Within r2SCAN+rVV10, LaAlBr [R-3m] is found to have a convex hull distance ΔE_hull of 17 meV per atom, an energy of cohesion of 4.48 eV/atom, a DOS at the Fermi level of 0.44 per eV per atom, a γ_bare of 3.09 mJ/(mol K²) and a calculated density of 4.50 g/cm^3.
triclinic CrNbO4 [P-1] was studied in a learned potential, harmonic, at constant volume, without any electrons' part, on a structure that the potential relaxed and DFT didn't, where its lattice specific heat Cv at 298 K (harmonic phonons, ML potential) equals 108.0 J/(mol K).
Within r2SCAN, harmonic, orthorhombic Ba3Ti2O7 [Fmm2] is found to have an upper-to-lower edge frequency ratio of the lowest phonon band gap (r2SCAN, 1 if no gap) of 1.06, a zero-point vibrational energy (ZPVE) from the r2SCAN meta-GGA of 54.9 meV per atom and a lattice vibrational entropy (r2SCAN, T = 298 K) of 278 J/(mol K).
Within r2SCAN, harmonic, orthorhombic HfSnO4 [Cmmm] is found to have an upper-to-lower edge frequency ratio of the lowest phonon band gap (r2SCAN, 1 if no gap) of 1, a zero-point vibrational energy (ZPVE) from the r2SCAN meta-GGA of 68.1 meV per atom and a lattice vibrational entropy (r2SCAN, T = 298 K) of 113.4 J/(mol K).
Within a learned potential, quasi-harmonic to first order, at constant pressure, without any electrons' part, on a structure that the potential relaxed and DFT didn't, tetragonal HfZr4C4 [I4/m] is found to have a constant-pressure heat capacity at 300 K from a machine-learning potential of 174.6 J/(mol K).
Within r²SCAN, tetragonal ScNiCuSi2 [I-4m2] is found to have a convex hull distance ΔE_hull of 3 meV per atom, an energy of cohesion of 5.05 eV/atom, a DOS at the Fermi level of 0.36 per eV per atom, a γ_bare of 4.25 mJ/(mol K²) and a calculated density of 5.27 g/cm^3.
Within PET-OMAD-S (machine-learned potential), tetragonal Al2Se5 [I4/m] is found to have a lowest q = 0 optical phonon frequency ν_opt (minus sign if imaginary) of 99.30 cm-1, a mean linear thermal expansivity at 300 K of 9.409 ppm/°C, a linear thermal expansion coefficient perpendicular to the c axis at 300 K of 8.057 ppm/°C, a linear thermal expansivity along c at 300 K of 12.11 ppm/°C, a mean Gruneisen parameter ⟨γ⟩ (300 K) of 0.418 and a constant-pressure heat capacity (Cp) at 300 K of 161.91 J/(mol K).
Within PBEsol+DMFT, C15 ZrCr2 [Fd-3m] is found to have a γ of 4.968 mJ/(mol K²).
tetragonal Sc2IrCo [I41/amd] was studied in PBEsol+DMFT, where its γ equals 5.084 mJ/(mol K²).
Within r²SCAN, orthorhombic Ti4Sn2N [Pbam] is found to have a convex hull distance ΔE_hull of 69 meV per atom, an energy of cohesion of 5.10 eV/atom, a DOS at the Fermi level of 0.84 per eV per atom, a γ_bare of 13.79 mJ/(mol K²), a calculated density of 6.30 g/cm^3 and a formation enthalpy with spin-orbit coupling of -0.805 eV/atom.
tetragonal Sc3Ru2Pt [P4/mmm] was studied in r²SCAN, where its convex hull distance ΔE_hull equals 10 meV per atom, its energy of cohesion equals 5.95 eV/atom, its DOS at the Fermi level equals 0.39 per eV per atom, its γ_bare equals 5.52 mJ/(mol K²), its calculated density equals 8.84 g/cm^3 and its formation enthalpy with spin-orbit coupling equals -0.879 eV/atom.
CrB-type YGe was studied in GGA-PBEsol, where its lowest q = 0 optical phonon frequency ν_opt (minus sign if imaginary) equals 108.2 cm-1, its mean linear thermal expansivity at 300 K equals 10.91 ppm/°C, its mean Gruneisen parameter ⟨γ⟩ (300 K) equals 1.564, its constant-pressure heat capacity (Cp) at 300 K equals 49.08 J/(mol K) and its entropy at 298.15 K equals 69.66 J/(mol K).
Within PBEsol+DMFT, hexagonal BaPdSn [P63/mmc] (keeping the BaCuSn lattice) is found to have a γ of 6.024 mJ/(mol K²).
Within r2SCAN+rVV10, SbTe glass (atomic ratio Sb:Te = 14:86) (remark: a learned potential made the glass) is found to have a vibrational entropy at 300 K of 6.25 k_B per atom and a vibrational zero-point energy of 15.8 meV per atom.
Within r2SCAN+rVV10, orthorhombic FrYbCdTe3 [Cmcm] is found to have a convex hull distance ΔE_hull of 16 meV per atom, a DOS at the Fermi level of 0.67 per eV per atom, a γ_bare of 9.42 mJ/(mol K²), a calculated density of 6.59 g/cm^3 and a formation enthalpy with spin-orbit coupling of -1.181 eV/atom.
Within PBEsol+DMFT, the (001) monoclinic Co5Pt2 surface [C2/m] (slab thickness = 11.4 Å) is found to have a γ of 191.52 mJ/(mol K²).
monoclinic Ag2ZnSiSe2S2 [C2] was studied in r2SCAN, harmonic, where its zero-point vibrational energy (ZPVE) from the r2SCAN meta-GGA equals 34.2 meV per atom and its lattice vibrational entropy (r2SCAN, T = 298 K) equals 292.8 J/(mol K).
Within r²SCAN, tetragonal Sr2Fe2OSe2F2 [I4/mmm] is found to have a vib. entropy (50 K) of 27.0 J/(mol K), a vib. entropy (100 K) of 92.7 J/(mol K), a vib. entropy (200 K) of 206.1 J/(mol K), a vib. entropy (298 K) of 286.2 J/(mol K), a vib. entropy (600 K) of 435.6 J/(mol K) and a vib. entropy (1000 K) of 549.0 J/(mol K).
Within GGA-PBEsol, cubic Pt4Al3Sn5 [P-43m] is found to have a mean linear thermal expansivity at 300 K of 10.39 ppm/°C, a mean Gruneisen parameter ⟨γ⟩ (300 K) of 1.912, a constant-pressure heat capacity (Cp) at 300 K of 292.7 J/(mol K) and an entropy at 298.15 K of 442.4 J/(mol K).
rhombohedral Ag6ZnF12 [R-3] was studied in r²SCAN, where its vib. entropy (50 K) equals 80 J/(mol K), its vib. entropy (100 K) equals 222 J/(mol K), its vib. entropy (200 K) equals 462 J/(mol K), its vib. entropy (298 K) equals 629 J/(mol K), its vib. entropy (600 K) equals 946 J/(mol K) and its vib. entropy (1000 K) equals 1184 J/(mol K).
Within r²SCAN, cubic ScZr7 [Fm-3m] is found to have a convex hull distance ΔE_hull of 88 meV per atom, an energy of cohesion of 5.41 eV/atom, a DOS at the Fermi level of 1.43 per eV per atom, a γ_bare of 26.96 mJ/(mol K²) and a calculated density of 6.07 g/cm^3.
triclinic Cu2FeTi3(PO4)6 [P1] was studied in r2SCAN+U, where its convex hull distance ΔE_hull equals 17 meV per atom, its DOS at the Fermi level equals 0.27 per eV per atom, its γ_bare equals 22.7 mJ/(mol K²) and its calculated density equals 3.35 g/cm^3.
Within r²SCAN, NiPt3 [R-3m] is found to have a convex hull distance ΔE_hull of 3 meV per atom, an energy of cohesion of 5.52 eV/atom, a DOS at the Fermi level of 0.77 per eV per atom, a γ_bare of 7.28 mJ/(mol K²), a calculated density of 18.54 g/cm^3 and a formation enthalpy with spin-orbit coupling of -0.086 eV/atom.
Within r²SCAN, Zr2Pt4Al3 [Cmce] is found to have a convex hull distance ΔE_hull of 57 meV per atom, an energy of cohesion of 6.12 eV/atom, a DOS at the Fermi level of 0.50 per eV per atom, a γ_bare of 10.53 mJ/(mol K²), a calculated density of 11.6 g/cm^3 and a formation enthalpy with spin-orbit coupling of -1.117 eV/atom.